| Compound | Symmetry | System | Functional | Remark | Surface energy [J/m²] |
|---|---|---|---|---|---|
| Sc$_4$AgGaAl$_2$(10$\bar{1}$1) surface | R$\bar{3}$m | top layer a half layer of Ag, then Sc | DFT (r2SCAN) | - | 1.5 |
| CaSc2F8 | I-42m | (103) surface | DFT (r2SCAN) | - | 0.6 |
| tri-alpha-PbO2-type ZnTa$_2$O$_6$(211) surface | - | - | DFT (r2SCAN) | - | 1.1 |
| HfZr$_3$N$_4$(110) surface | Pm$\bar{3}$m | top layer a half layer of Zr$_2$N$_2$, then HfZrN$_2$ | DFT (r2SCAN) | - | 2.3 |
| BeCd4SSe4 | R3m | (11-20) surface, 8.2 Å film | N12-SX | doubtful: it includes the strain energy of another functional's geometry | 0.2 |
| Zr$_2$Ag$_2$Al(110) surface | P4/mbm | - | DFT (r2SCAN) | - | 1.5 |
| Ag$_4$CuF$_5$(100) surface | I4/m | top layer F, then Ag | DFT (r2SCAN) | - | 0.6 |
| La5Si2P2 | Cmce | (110) surface, ending in half a plane of La over La and Si | r²SCAN+rVV10 | - | 1.2 |
| Co$_2$Rh(211) surface | Fd$\bar{3}$m | - | DFT (r2SCAN) | - | 2.5 |
| SrCu$_2$Si(0001) surface | R$\bar{3}$m | - | DFT (r2SCAN) | - | 0.9 |
| Y$_2$Se$_3$(001) surface | Fddd | top layer YSe$_2$, then Y$_2$Se$_2$ | r²SCAN+rVV10 | - | 0.7 |
| Sc$_2$Sn$_3$Sb$_2$S$_{12}$(001) surface | C2/m | - | r²SCAN+rVV10 | - | 0.1 |
| InAlPSb | Cc | (010) surface, 8.5 Å film | DFT (PBEsol) | - | 0.6 |
| beta-NaFeO2-type ZnGeN$_2$(110) surface | - | - | DFT (r2SCAN) | may be polar | 1.9 |
| SmMn6Sn6 | P6/mmm | (11-20) surface | DFT (r2SCAN) | - | 0.9 |
| Zr$_8$C$_4$N$_3$(001) surface | C2/m | - | DFT (r2SCAN) | - | 1.7 |
| CuIn$_2$Se$_3$I(010) surface | Cm | - | DFT (r2SCAN) | - | 0.5 |
| MgCdZn$_2$As$_4$(001) surface | P2$_1$ | - | DFT (r2SCAN) | - | 0.5 |
| HfRh3B | Pm-3m | (310) surface | DFT (r2SCAN) | - | 2.3 |
| Ta$_2$W$_4$Mo(010) surface | Cm | 4.5 Å thick | DFT (r2SCAN) | - | 3.2 |
| NiSiP$_2$(11$\bar{2}$0) surface | P3m1 | 3.4 Å thick | r²SCAN+rVV10 | - | 1.2 |
| SnGe2O6 | C2/c | (11-1) surface | DFT (r2SCAN) | - | 0.9 |
| In$_8$GeO$_8$(331) surface | Fm$\bar{3}$m | - | DFT (PBEsol) | - | 0.5 |
| Sc$_3$Nb$_2$Fe$_8$Zn$_2$(310) surface | I$\bar{4}$ | - | DFT (r2SCAN) | - | 2.1 |